MACE-MPA-0 (machine-learned potential) gives La<sub>2</sub>Pb<sub>2</sub>S<sub>3</sub>OCl<sub>2</sub> (space group #6) a heat of formation of -1.82 eV atom⁻¹.